DFT results

We ran r2SCAN+U on NiIn3O6 (space group Pa-3) and found that its unit cell volume (Z = 8) is 976.8 Å³ and its volume per atom is 12.21 Å³.
We ran LDA on Sn3Si5 (space group R3m) and found that its volume of the conventional unit cell (hexagonal axes, 24 atoms) is 581.6 Å³.